Within band alignment (HSE06, as a correction to r2SCAN), a (201) slab of SrTa2O6 (#62) (against: InP) is found to have a HSE06 conduction band offset relative to InP of 1.86 eV, a hole barrier height Φ_h from InP (HSE06) of 1.64 eV and a lower of the electron and hole barriers from InP (HSE06, most stable facet) of 1.64 eV.